DFT-r2SCAN gives Cs3GaGe2O7 [C2/c] an energy above the convex hull of 0.0 meV atom⁻¹, a cohesive energy Ec of 4.50 eV per atom and a mass per unit volume of 4.65 g/cc.
EDIP (force field) gives SiC [P42/mnm] (+0.8% biaxial strain in the (001) plane) a strain-induced change in total energy of 1.651 meV atom⁻¹ and a mean in-plane stress (negative in compression) of 2.953 GPa.
DFT-PBEsol gives rhombohedral La₃Ir₂ (213̄1) [R3̄] a γ_surf of 0.91 J m⁻².
r2SCAN+rVV10 gives α-zinc pyrovanadate a heat of formation of -2.26 eV per atom.
DFT-r2SCAN gives tetragonal cesium hexatantalate [I4/m] (at 600 K) a lattice contribution to the thermal conductivity parallel to a of 0.39 W m-1 K-1, a lattice thermal conductivity κl in the b direction of 0.39 W m-1 K-1 and a κph ∥ c of 0.43 W m-1 K-1.
DFT-r2SCAN gives trigonal LaYAu₂Si₂ [P3̄m1] an average volume per atom of 22.0 Å3/atom.
r2SCAN + spin-orbit coupling gives Ta2PtSe7 [C2/m] (remark: The undoped crystal's own electrons and holes change the coefficient by 10 μV/K or more up to 10²⁰ per cm³ at 300 K, up to 10²¹ at 600 K and up to 10²¹ at 900 K, and the second set's often at heavier doping and lower temperature too. Those values, of which some even have their sign reversed, hang on the overlap, and on giving electrons and holes the same relaxation time. r2SCAN can close a real gap. HSE06 gives these bands no gap) an undoped Seebeck coefficient at room temperature in the density-of-states scattering model of -8 μV/K, an undoped Seebeck coefficient at 600 K in the density-of-states scattering model of -14 μV/K and an undoped Seebeck coefficient at 900 K in the density-of-states scattering model of -25 μV/K.
r2SCAN+rVV10 gives tetragonal Cs₂NbBr₂Cl₄ [I4/mmm] a heat of formation of -1.90 eV per atom.